crystal	symmetry	theory	remark	result
potassium chloride KCl	P6_3/mmc	LDA	-	unit cell volume (Z = 2) 140.9 Å³
Ta3Ti2C5	I4/mmm	PET-MAD-S 1.6 (machine-learned potential)	-	unit cell volume 215.4 Å³; number of atoms in the cell 20
calcium magnesium vanadium iodide CaMgVI6	P312	r²SCAN+D3(BJ)	-	unit cell volume 322.4 Å³; number of atoms in the cell 9
Sn2GeSi	Pmm2	GGA-PBEsol	-	unit cell volume 110.4 Å³; number of formula units Z 1
Ta2Co3Al	Cmmm	r²SCAN	-	unit cell volume (Z = 2) 157.2 Å³
rubidium barium uranium sulfide RbBaUS4	I4mm	r²SCAN+rVV10	-	unit cell volume (Z = 2) 427.7 Å³; volume per atom 30.55 Å³
manganese chromium cobalt germanide Mn2CrCo6Ge3	C2/m	PET-OMat-S (machine-learned potential)	-	unit cell volume 285.9 Å³; number of atoms in the cell 24
Ba2CdPBi	Cmc2_1	r²SCAN	doubtful: this method may have relaxed the cell to another structure than the given one	unit cell volume (Z = 4) 714.8 Å³; volume per atom 35.74 Å³
zinc beryllium telluride ZnBe3Te4	I-42m	r²SCAN	-	unit cell volume (Z = 2) 384.5 Å³
InN	P42/mnm	GGA-PBEsol	-	unit cell volume 129.8 Å³; number of atoms in the cell 8
Sc4PdAg2Ga intermetallic	R-3m	r²SCAN-L	-	unit cell volume (hexagonal axes) 460.9 Å³; number of atoms in the cell 24; volume per atom 19.20 Å³
In3SeS3	I-43m	r²SCAN	-	unit cell volume (56 atoms) 1303 Å³
SbB3N4	P-43m	PET-OMAD-S (machine-learned potential)	-	unit cell volume (Z = 1) 66.77 Å³
IrAl2	Fm-3m	r²SCAN	-	unit cell volume (12 atoms) 200.4 Å³
Li4Cd5Bi5 intermetallic	R3m	r²SCAN+rVV10	-	unit cell volume (hexagonal axes, 42 atoms) 1166 Å³
MgTa2Ru3 intermetallic	P4/mmm	r²SCAN	-	unit cell volume (Z = 1) 93.60 Å³